DFT results

With r2SCAN+rVV10, we obtain for La5SbTe4 (I4/mmm) (remark: metallic, and in good metals electrons carry most of the heat) a Pugh's ratio B/G of 2.17, a speed of longitudinal sound waves of 3.87 km/s, a shear wave velocity of 2.07 km/s, a Debye sound velocity v_D of 2.31 km/s, a Debye temperature (Θ_D) of 212 K and a minimum lattice thermal conductivity of 0.42 W/m-K.

With r2SCAN meta-GGA, we obtain for Pt2RhSb (P4/mmm) (remark: metallic, and in good metals electrons carry most of the heat) a Pugh's ratio B/G of 3.94, a speed of longitudinal sound waves of 4.26 km/s, a shear wave velocity of 1.85 km/s, a Debye sound velocity v_D of 2.09 km/s, a Debye temperature (Θ_D) of 247 K and a minimum lattice thermal conductivity of 0.70 W/m-K.

Calculations on Sr2Ba2Sb2S (I4/mmm) with r2SCAN+rVV10 yield a Pugh's ratio B/G of 1.67, a speed of longitudinal sound waves of 3.80 km/s, a shear wave velocity of 2.20 km/s, a Debye sound velocity v_D of 2.44 km/s, a Debye temperature (Θ_D) of 215 K and a minimum lattice thermal conductivity of 0.40 W/m-K.

With r2SCAN meta-GGA, we obtain for BaBr2·H2O (Pnma) a Pugh's ratio B/G of 2.60, a speed of longitudinal sound waves of 3.10 km/s, a shear wave velocity of 1.57 km/s, a Debye sound velocity v_D of 1.76 km/s, a Debye temperature (Θ_D) of 189 K and a minimum lattice thermal conductivity of 0.45 W/m-K.

Calculations on BiSnAu4 (F-43m) with r2SCAN meta-GGA (remark: metallic, and in good metals electrons carry most of the heat) yield a Pugh's ratio B/G of 6.93, a speed of longitudinal sound waves of 2.93 km/s, a shear wave velocity of 1.02 km/s, a Debye sound velocity v_D of 1.16 km/s, a Debye temperature (Θ_D) of 125 K and a minimum lattice thermal conductivity of 0.36 W/m-K.

Calculations on Sn4CuPdBa2 (Amm2) with r2SCAN meta-GGA (remark: metallic, and in good metals electrons carry most of the heat) yield a Pugh's ratio B/G of 1.81, a speed of longitudinal sound waves of 3.69 km/s, a shear wave velocity of 2.08 km/s, a Debye sound velocity v_D of 2.31 km/s, a Debye temperature (Θ_D) of 227 K and a minimum lattice thermal conductivity of 0.48 W/m-K.

Calculations on IrSr3NaO6 (R-3c) with r2SCAN meta-GGA yield a Pugh's ratio B/G of 1.84, a speed of longitudinal sound waves of 5.41 km/s, a shear wave velocity of 3.03 km/s, a Debye sound velocity v_D of 3.38 km/s, a Debye temperature (Θ_D) of 417 K and a minimum lattice thermal conductivity of 1.1 W/m-K.

With r2SCAN meta-GGA, we obtain for InZn2Ni (Cmcm) (remark: metallic, and in good metals electrons carry most of the heat) a Pugh's ratio B/G of 2.65, a speed of longitudinal sound waves of 4.05 km/s, a shear wave velocity of 2.03 km/s, a Debye sound velocity v_D of 2.27 km/s, a Debye temperature (Θ_D) of 270 K and a minimum lattice thermal conductivity of 0.72 W/m-K.

Calculations on InTi2Hf3 (Cmmm) with r2SCAN meta-GGA (remark: metallic, and in good metals electrons carry most of the heat) yield a Pugh's ratio B/G of 2.86, a speed of longitudinal sound waves of 3.91 km/s, a shear wave velocity of 1.91 km/s, a Debye sound velocity v_D of 2.15 km/s, a Debye temperature (Θ_D) of 233 K and a minimum lattice thermal conductivity of 0.57 W/m-K.

Calculations on AuNa3S2 (R-3c) with r2SCAN meta-GGA yield a Pugh's ratio B/G of 2.03, a speed of longitudinal sound waves of 3.61 km/s, a shear wave velocity of 1.97 km/s, a Debye sound velocity v_D of 2.20 km/s, a Debye temperature (Θ_D) of 230 K and a minimum lattice thermal conductivity of 0.52 W/m-K.

Calculations on V3HfO9 (Cc) with r2SCAN+U yield a Pugh's ratio B/G of 1.45, a speed of longitudinal sound waves of 4.43 km/s, a shear wave velocity of 2.66 km/s, a Debye sound velocity v_D of 2.94 km/s, a Debye temperature (Θ_D) of 342 K and a minimum lattice thermal conductivity of 0.83 W/m-K.

With r2SCAN+rVV10, we obtain for ZnBa (P63/mmc) (remark: metallic, and in good metals electrons carry most of the heat) a Pugh's ratio B/G of 2.62, a speed of longitudinal sound waves of 2.18 km/s, a shear wave velocity of 1.10 km/s, a Debye sound velocity v_D of 1.23 km/s, a Debye temperature (Θ_D) of 108 K and a minimum lattice thermal conductivity of 0.21 W/m-K.

With r2SCAN meta-GGA, we obtain for LiH3Se2O6 (Pc) a Pugh's ratio B/G of 1.39, a speed of longitudinal sound waves of 4.13 km/s, a shear wave velocity of 2.50 km/s, a Debye sound velocity v_D of 2.77 km/s, a Debye temperature (Θ_D) of 373 K and a minimum lattice thermal conductivity of 1.0 W/m-K.

With r2SCAN meta-GGA, we obtain for GaV4AsN2 (P-6m2) (remark: metallic, and in good metals electrons carry most of the heat) a Pugh's ratio B/G of 1.58, a speed of longitudinal sound waves of 6.53 km/s, a shear wave velocity of 3.83 km/s, a Debye sound velocity v_D of 4.24 km/s, a Debye temperature (Θ_D) of 554 K and a minimum lattice thermal conductivity of 1.5 W/m-K.

Calculations on AuAgLa2Ge2 (P3m1) with r2SCAN meta-GGA (remark: metallic, and in good metals electrons carry most of the heat) yield a Pugh's ratio B/G of 1.89, a speed of longitudinal sound waves of 4.04 km/s, a shear wave velocity of 2.25 km/s, a Debye sound velocity v_D of 2.50 km/s, a Debye temperature (Θ_D) of 259 K and a minimum lattice thermal conductivity of 0.57 W/m-K.

With r2SCAN meta-GGA, we obtain for GaAu2Mg3Ca2 (Cm) (remark: metallic, and in good metals electrons carry most of the heat) a Pugh's ratio B/G of 2.47, a speed of longitudinal sound waves of 3.71 km/s, a shear wave velocity of 1.90 km/s, a Debye sound velocity v_D of 2.13 km/s, a Debye temperature (Θ_D) of 224 K and a minimum lattice thermal conductivity of 0.52 W/m-K.

Calculations on GaPd6Ba2B (R-3m) with r2SCAN meta-GGA (remark: metallic, and in good metals electrons carry most of the heat) yield a Pugh's ratio B/G of 3.56, a speed of longitudinal sound waves of 3.90 km/s, a shear wave velocity of 1.76 km/s, a Debye sound velocity v_D of 1.99 km/s, a Debye temperature (Θ_D) of 220 K and a minimum lattice thermal conductivity of 0.57 W/m-K.

With r2SCAN+rVV10, we obtain for Mn5CuTe8 (F-43m) (remark: metallic, and in good metals electrons carry most of the heat) a Pugh's ratio B/G of 3.87, a speed of longitudinal sound waves of 3.48 km/s, a shear wave velocity of 1.53 km/s, a Debye sound velocity v_D of 1.72 km/s, a Debye temperature (Θ_D) of 172 K and a minimum lattice thermal conductivity of 0.41 W/m-K.

With r2SCAN+rVV10, we obtain for InYTe2 (C2/m) a Pugh's ratio B/G of 2.04, a speed of longitudinal sound waves of 2.88 km/s, a shear wave velocity of 1.56 km/s, a Debye sound velocity v_D of 1.75 km/s, a Debye temperature (Θ_D) of 160 K and a minimum lattice thermal conductivity of 0.32 W/m-K.

Calculations on La6As3P2S (C2/m) with r2SCAN+rVV10 (remark: metallic, and in good metals electrons carry most of the heat) yield a Pugh's ratio B/G of 1.65, a speed of longitudinal sound waves of 4.94 km/s, a shear wave velocity of 2.86 km/s, a Debye sound velocity v_D of 3.18 km/s, a Debye temperature (Θ_D) of 311 K and a minimum lattice thermal conductivity of 0.64 W/m-K.

With r2SCAN+U, we obtain for MoLiO2 (R-3m) a Pugh's ratio B/G of 2.77, a speed of longitudinal sound waves of 5.21 km/s, a shear wave velocity of 2.57 km/s, a Debye sound velocity v_D of 2.89 km/s, a Debye temperature (Θ_D) of 397 K and a minimum lattice thermal conductivity of 1.2 W/m-K.

Calculations on V4O5F7 (P1) with r2SCAN+U yield a Pugh's ratio B/G of 0.70, a speed of longitudinal sound waves of 5.25 km/s, a shear wave velocity of 3.69 km/s, a Debye sound velocity v_D of 4.00 km/s, a Debye temperature (Θ_D) of 514 K and a minimum lattice thermal conductivity of 1.3 W/m-K.

Calculations on Al3Cu2NiTiSc2 (Amm2) with r2SCAN meta-GGA (remark: metallic, and in good metals electrons carry most of the heat) yield a Pugh's ratio B/G of 2.20, a speed of longitudinal sound waves of 6.28 km/s, a shear wave velocity of 3.34 km/s, a Debye sound velocity v_D of 3.73 km/s, a Debye temperature (Θ_D) of 445 K and a minimum lattice thermal conductivity of 1.2 W/m-K.

Calculations on Rh2IrSn4 (C2/m) with r2SCAN meta-GGA (remark: metallic, and in good metals electrons carry most of the heat) yield a Pugh's ratio B/G of 3.04, a speed of longitudinal sound waves of 3.81 km/s, a shear wave velocity of 1.82 km/s, a Debye sound velocity v_D of 2.05 km/s, a Debye temperature (Θ_D) of 221 K and a minimum lattice thermal conductivity of 0.54 W/m-K.

Calculations on Zn4Au5Mn (P4/mmm) with r2SCAN meta-GGA (remark: metallic, and in good metals electrons carry most of the heat) yield a Pugh's ratio B/G of 5.48, a speed of longitudinal sound waves of 3.47 km/s, a shear wave velocity of 1.33 km/s, a Debye sound velocity v_D of 1.51 km/s, a Debye temperature (Θ_D) of 179 K and a minimum lattice thermal conductivity of 0.54 W/m-K.

With r2SCAN meta-GGA, we obtain for TiNi6Ga (P4/mmm) (remark: metallic, and in good metals electrons carry most of the heat) a Pugh's ratio B/G of 2.22, a speed of longitudinal sound waves of 6.21 km/s, a shear wave velocity of 3.30 km/s, a Debye sound velocity v_D of 3.69 km/s, a Debye temperature (Θ_D) of 490 K and a minimum lattice thermal conductivity of 1.4 W/m-K.

Calculations on BaMn2V2O8 (I41/acd) with r2SCAN+U yield a Pugh's ratio B/G of 2.11, a speed of longitudinal sound waves of 5.49 km/s, a shear wave velocity of 2.96 km/s, a Debye sound velocity v_D of 3.30 km/s, a Debye temperature (Θ_D) of 416 K and a minimum lattice thermal conductivity of 1.1 W/m-K.

Calculations on Ga2Fe7Y3 (R-3m) with r2SCAN meta-GGA (remark: metallic, and in good metals electrons carry most of the heat) yield a Pugh's ratio B/G of 1.49, a speed of longitudinal sound waves of 5.23 km/s, a shear wave velocity of 3.12 km/s, a Debye sound velocity v_D of 3.45 km/s, a Debye temperature (Θ_D) of 406 K and a minimum lattice thermal conductivity of 1.0 W/m-K.

Calculations on In2Ni9V (P4/mmm) with r2SCAN meta-GGA (remark: metallic, and in good metals electrons carry most of the heat) yield a Pugh's ratio B/G of 2.24, a speed of longitudinal sound waves of 5.74 km/s, a shear wave velocity of 3.03 km/s, a Debye sound velocity v_D of 3.39 km/s, a Debye temperature (Θ_D) of 441 K and a minimum lattice thermal conductivity of 1.3 W/m-K.

With r2SCAN meta-GGA, we obtain for AuPd3Zr2 (P4mm) (remark: metallic, and in good metals electrons carry most of the heat) a Pugh's ratio B/G of 2.66, a speed of longitudinal sound waves of 4.74 km/s, a shear wave velocity of 2.37 km/s, a Debye sound velocity v_D of 2.66 km/s, a Debye temperature (Θ_D) of 305 K and a minimum lattice thermal conductivity of 0.78 W/m-K.

Calculations on GaVMoO6 (P42nm) with r2SCAN+U yield a Pugh's ratio B/G of 2.02, a speed of longitudinal sound waves of 8.53 km/s, a shear wave velocity of 4.66 km/s, a Debye sound velocity v_D of 5.19 km/s, a Debye temperature (Θ_D) of 710 K and a minimum lattice thermal conductivity of 2.1 W/m-K.

With r2SCAN meta-GGA, we obtain for RhNiCa2Ge4 (Amm2) (remark: metallic, and in good metals electrons carry most of the heat) a Pugh's ratio B/G of 2.21, a speed of longitudinal sound waves of 4.51 km/s, a shear wave velocity of 2.39 km/s, a Debye sound velocity v_D of 2.68 km/s, a Debye temperature (Θ_D) of 301 K and a minimum lattice thermal conductivity of 0.74 W/m-K.